DFT results

| formula | space group | system | expt. | functional | result |
|---|---|---|---|---|---|
| SrAg2O2 | I41/amd, #141 | electron carriers | - | r2SCAN+SOC | Seebeck coefficient at 300 K (doping 1e+18 per cm³) -518 μV/K; Seebeck coefficient at 300 K (doping 1e+19 per cm³) -321 μV/K; Seebeck coefficient at 300 K (doping 1e+20 per cm³) -136 μV/K; Seebeck coefficient at 300 K (doping 1e+21 per cm³) -27 μV/K |
| Li2CdSnTe4 | I-4 | - | - | r2SCAN | shear modulus 11 GPa; Young's modulus 28 GPa |
| NbSn2 | Fddd, #70 | - | density 8.08 g/cm³ | r2SCAN | density 8.11 g/cm³; energy above competing phases -3 meV/atom; cohesive energy 4.39 eV/atom; states at Fermi level 0.54 per eV per atom |
| Pb3Fe2O4Cl2 | I4/mmm | - | - | r2SCAN+rVV10 | net moment 0.7 μB per atom |
| Ti3MoCo2Si3 | Amm2, #38 | - | - | LDA | density of states within about 0.4 eV of the Fermi level 0.590 states/eV per atom |
| Hf3TiN4 | Pm-3m, #221 | - | - | PBEsol | volume 11 Å³ per atom |
| V5Zn2C3 | R-3m, #166 | - | - | r2SCAN | colour CIELAB (L*) 78; colour CIELAB (a*) 0.00; colour CIELAB (b*) 3; colour CIELAB (C*) 3 |
| monolayer ZrS3 on a TaSe2 electrode | - | - | - | r2SCAN+rVV10 | unrelaxed work of separation 0.279 J/m²; spacing 3.38 Å; work function of the contact 5.59 eV; change of vacuum level on adding the sheet -0.0677 eV |